Calculated properties

DFT (r2SCAN) predicts that Fe₆GaTi (P4/mmm, #123) has a real part ε1 of the complex permittivity for 633 nm light of -3.4 and an Im(ε) at 633 nm of 25.
DFT (r2SCAN) gives Zr4MnRu3 (P4/mmm) a real part ε1 of the complex permittivity for 633 nm light of 3.1 and an Im(ε) at 633 nm of 22.
DFT (r2SCAN) predicts that LaCuGa2 (Cmmm) has a real part ε1 of the complex permittivity for 633 nm light of -0.51 and an Im(ε) at 633 nm of 15.
DFT (r2SCAN) gives Ag₂Ga₃Zn₃ (C2/m, #12) a real part ε1 of the complex permittivity for 633 nm light of -16 and an Im(ε) at 633 nm of 33.
DFT (r2SCAN) predicts that GaPt₉Zn₂ (P4/mmm, #123) has a real part ε1 of the complex permittivity for 633 nm light of 5.3 and an Im(ε) at 633 nm of 29.
DFT (r2SCAN) predicts that LaCu2Al3 (Cmcm) has a real part ε1 of the complex permittivity for 633 nm light of -2.0 and an Im(ε) at 633 nm of 25.
DFT (r2SCAN) gives Y2Pd5Cu2Zn (P4/mbm) a real part ε1 of the complex permittivity for 633 nm light of -5.6 and an Im(ε) at 633 nm of 23.
DFT (r2SCAN) predicts that Sc₃Sn₇ (Cmmm, #65) has a real part ε1 of the complex permittivity for 633 nm light of -9.2 and an Im(ε) at 633 nm of 27.
DFT (r2SCAN) gives Sr2AuZn2 (C2/m) a real part ε1 of the complex permittivity for 633 nm light of -10 and an Im(ε) at 633 nm of 8.2.
DFT (r2SCAN) gives Cu₂Zn₅ (C2/c, #15) a real part ε1 of the complex permittivity for 633 nm light of -1.4 and an Im(ε) at 633 nm of 10.
DFT (r2SCAN) gives Ca2MgScS4 (P2/m) a real part ε1 of the complex permittivity for 633 nm light of 2.4 and an Im(ε) at 633 nm of 1.3.
DFT (r2SCAN) gives Ir₃PdSi₄Y₂ (P4̄m2, #115) a real part ε1 of the complex permittivity for 633 nm light of -6.6 and an Im(ε) at 633 nm of 14.
DFT (r2SCAN) gives colusite Cu₁₃Ge₃MoS₁₆ a real part ε1 of the complex permittivity for 633 nm light of 8.4 and an Im(ε) at 633 nm of 8.1.
DFT (r2SCAN) predicts that Ti3SnC2 MAX phase (P63/mmc) has a real part ε1 of the complex permittivity for 633 nm light of 5.4 and an Im(ε) at 633 nm of 17.
DFT (r2SCAN) predicts that Pt3Sn2 (Cmcm) has a real part ε1 of the complex permittivity for 633 nm light of -1.1 and an Im(ε) at 633 nm of 17.
DFT (r2SCAN) gives Mg3Ga4Al7 (C2/m) a real part ε1 of the complex permittivity for 633 nm light of -17 and an Im(ε) at 633 nm of 38.